Calculated properties

| compound | symmetry | case | method | remark | result |
|---|---|---|---|---|---|
| AgVO₃·H₂O | No. 62 | oxygen monovacancy (v_O), 4c position, (x, y, z) = (0.45, 0.25, 0.84), growth chemical potentials minimizing the defect's E_form | r2SCAN+rVV10 with HSE06 band edges | - | defect formation energy at the valence band maximum (q = +2) -1.02 eV; defect formation energy at the valence band maximum (q = +1) 0.35 eV; defect formation energy at the valence band maximum (q = 0) 2.10 eV; defect formation energy at the valence band maximum (q = -1) 4.15 eV; defect formation energy at the valence band maximum (q = -2) 7.22 eV |
| ordered AgIn₀.₅Al₀.₅Se₂ | No. 82 | aluminum monovacancy (V_Al), in the growth limit that most favours this defect | r2SCAN+rVV10 with HSE06 band edges | further charges may be stable | defect formation energy at the valence band maximum (q = 0) 2.01 eV; defect formation energy at the valence band maximum (q = -1) 2.71 eV; defect formation energy at the valence band maximum (q = -2) 3.72 eV; defect formation energy at the valence band maximum (q = -3) 5.16 eV |
| half-Heusler DyPdBi | - | antimony incorporated on the bismuth sublattice (Sb_Bi), in the growth limit that most favours this defect | r2SCAN with HSE06 band edges | - | defect formation energy at the valence band maximum (q = 0) 0.02 eV |
| Ti3Sn7O20 | Cmmm | interstitial H, in the growth that favours it most | r2SCAN with HSE06 band edges | further charges may be stable | defect formation energy at the valence band maximum (q = +1) -2.04 eV; defect formation energy at the valence band maximum (q = 0) 1.15 eV |
| ordered Mg₀.₂₅Cd₀.₅Zn₀.₂₅Se | No. 82 | indium incorporated on the cadmium sublattice (In_Cd), 2b lattice site, (x, y, z) = (0, 0, 0.5), growth limit where this defect forms most easily | r2SCAN+rVV10 with HSE06 band edges | - | defect formation energy at the valence band maximum (q = +1) -1.38 eV; defect formation energy at the valence band maximum (q = 0) 0.82 eV; defect formation energy at the valence band maximum (q = -1) 3.65 eV |
| Sr₂Si₂Se₅ | No. 14 | selenium monovacancy (V_Se), 4e site at (0.09, 0.08, 0.94), most favorable growth conditions for the defect | r2SCAN+rVV10 with HSE06 band edges | further charges may be stable | defect formation energy at the valence band maximum (q = +2) 0.01 eV; defect formation energy at the valence band maximum (q = +1) 0.90 eV; defect formation energy at the valence band maximum (q = 0) 1.35 eV; defect formation energy at the valence band maximum (q = -1) 3.66 eV; defect formation energy at the valence band maximum (q = -2) 6.04 eV |
| BaSb₂F₁₂ | No. 2 | yttrium incorporated on the barium sublattice (Y_Ba), in the growth limit that most favours this defect | r2SCAN+rVV10 with HSE06 band edges | - | defect formation energy at the valence band maximum (q = +1) -3.17 eV; defect formation energy at the valence band maximum (q = -1) 7.20 eV |
| stannite Cu₂MgSnS₄ | - | tin-on-magnesium antisite defect (Sn_Mg), in the growth limit that most favours this defect | r2SCAN with HSE06 band edges | further charges may be stable | defect formation energy at the valence band maximum (q = +2) -0.33 eV; defect formation energy at the valence band maximum (q = +1) 0.25 eV; defect formation energy at the valence band maximum (q = 0) 1.09 eV |
| MgCd3Te4 | I-42m | Co on Mg's site, in the growth that favours it most | r2SCAN+rVV10 with HSE06 band edges | - | defect formation energy at the valence band maximum (q = +1) 0.55 eV; defect formation energy at the valence band maximum (q = 0) 0.45 eV; defect formation energy at the valence band maximum (q = -1) 2.13 eV |
| pyrite-type SnO₂ | No. 205 | tin self-interstitial (Snᵢ), in the growth limit that most favours this defect | r2SCAN with HSE06 band edges | - | defect formation energy at the valence band maximum (q = 0) 4.57 eV |
| ordered Ga₀.₅Al₁.₅O₃ | No. 2 | silicon incorporated on the aluminum sublattice (Si_Al), 2i site at (0.2, 0.7, 0.18), under the growth conditions most favorable for the defect | r2SCAN with HSE06 band edges | further charges may be stable | defect formation energy at the valence band maximum (q = +1) -3.00 eV; defect formation energy at the valence band maximum (q = -1) 8.35 eV |
| Hf₃SnO₈ | No. 3 | aluminum incorporated on the tin sublattice (Al_Sn), in the growth limit that most favours this defect | r2SCAN with HSE06 band edges | - | defect formation energy at the valence band maximum (q = 0) 2.00 eV; defect formation energy at the valence band maximum (q = -1) 3.45 eV |
| chalcopyrite CuBSe2 | I-42d | Cu vacancy, in the growth that favours it most | r2SCAN with HSE06 band edges | - | defect formation energy at the valence band maximum (q = 0) 0.25 eV; defect formation energy at the valence band maximum (q = -1) 0.32 eV |
| BaMg(CO₃)₂ | No. 148 | oxygen self-interstitial (Oᵢ), in the growth limit that most favours this defect | r2SCAN with HSE06 band edges | further charges may be stable | defect formation energy at the valence band maximum (q = 0) 2.89 eV; defect formation energy at the valence band maximum (q = -1) 5.50 eV; defect formation energy at the valence band maximum (q = -2) 8.10 eV |
| parawollastonite (CaSiO3) | P21/c | interstitial Ca, in the growth that favours it most | r2SCAN with HSE06 band edges | further charges may be stable | defect formation energy at the valence band maximum (q = +2) -6.09 eV; defect formation energy at the valence band maximum (q = 0) 5.71 eV |
| MoTeO₆ | No. 148 | hydrogen interstitial (Hᵢ), equilibrated with the crystal's decomposition phases | r2SCAN with HSE06 band edges | - | defect formation energy at the valence band maximum (q = +1) -2.11 eV; defect formation energy at the valence band maximum (q = -1) 3.36 eV |